Calculated properties

hcp hafnium in No. 194 was studied in revPBE, where its cell volume equals 46.03 Å³ and its number of atoms in the cell equals 2.
Within r2SCAN, orthorhombic AgSr3 in No. 62 is found to have a cell volume of 687.8 Å³ and a number of formula units Z of 4.
orthorhombic Ti2CSi in No. 26 was studied in LDA, where its cell volume (8 atoms) equals 90.87 Å³ and its volume per atom equals 11.36 Å³.
rhombohedral GeSi4C5 in No. 160 was studied in GFN1-xTB (tight binding), where its cell volume (hexagonal axes) equals 344.4 Å³, its number of formula units Z equals 3 and its volume per atom equals 11.48 Å³.
hexagonal WHf2C3 in No. 194 was studied in r2SCAN, where its cell volume (12 atoms) equals 139.1 Å³.
Within BEEF-vdW, RuPt4NiGe4 in Amm2 is found to have a cell volume of 321.0 Å³, a number of atoms in the cell of 20 and a volume per atom of 16.05 Å³.
Within r²SCAN+rVV10, rhombohedral InScS2 in No. 166 is found to have a cell volume (hexagonal axes, Z = 3) of 267.4 Å³.
monoclinic XeC2O4F2 in No. 12 was studied in PET-MAD-S 1.6+D3(BJ) (machine-learned potential), where its cell volume (Z = 2) equals 301.2 Å³.
trigonal GaAuSSe in No. 156 was studied in PBE+D3(BJ) (remark: doubtful), where its cell volume equals 95.42 Å³, its number of formula units Z equals 1 and its volume per atom equals 23.86 Å³.
orthorhombic Al2Fe3Mn in No. 65 was studied in PBEsol, where its cell volume equals 132.6 Å³, its number of formula units Z equals 2 and its volume per atom equals 11.05 Å³.
Within r2SCAN, half-Heusler SnPdTi is found to have a cell volume of 234.8 Å³ and a number of formula units Z of 4.
monoclinic MoAcBa2O6 in No. 14 was studied in r²SCAN+U, where its cell volume (Z = 2) equals 331.6 Å³.
Within GFN1-xTB (tight binding), ZrS2 in Fm-3m is found to have a cell volume (12 atoms) of 245.0 Å³.
orthorhombic Zn2SrO3 in No. 44 was studied in r2SCAN, where its cell volume (12 atoms) equals 158.4 Å³ and its volume per atom equals 13.20 Å³.
Within r2SCAN, rhombohedral Ni2NbSi3 in No. 160 is found to have a cell volume (hexagonal axes) of 252.6 Å³ and a number of formula units Z of 3.
orthorhombic AlLa2Si2 in No. 71 was studied in r2SCAN, where its cell volume equals 235.9 Å³ and its number of atoms in the cell equals 10.
Within HISS, monoclinic BiGaTe2 in No. 12 is found to have a cell volume of 248.7 Å³, a number of atoms in the cell of 8 and a volume per atom of 31.08 Å³.
Within optB86b-vdW, orthorhombic LiOH·H2O in No. 31 is found to have a cell volume (Z = 2) of 87.48 Å³ and a volume per atom of 7.290 Å³.
Within PET-OMat-S (machine-learned potential), rhombohedral VHf4N5 in No. 166 is found to have a cell volume (hexagonal axes, 30 atoms) of 334.6 Å³.
Within MS0, Li3As in Fm-3m is found to have a cell volume (16 atoms) of 219.6 Å³.
tetragonal MgSr4Te5 in No. 139 was studied in MACE-MPA-0 (machine-learned potential), where its cell volume equals 717.4 Å³ and its number of atoms in the cell equals 20.
PtAgCu2 in Fm-3m was studied in r2SCAN, where its cell volume equals 222.7 Å³, its number of atoms in the cell equals 16 and its volume per atom equals 13.92 Å³.
tetragonal ZnCuAgGeTe4 in No. 82 was studied in r2SCAN, where its cell volume equals 461.8 Å³, its number of atoms in the cell equals 16 and its volume per atom equals 28.86 Å³.
tetragonal MnNa2SiSe4 in No. 81 was studied in PET-OMat-S (machine-learned potential), where its cell volume (8 atoms) equals 217.7 Å³.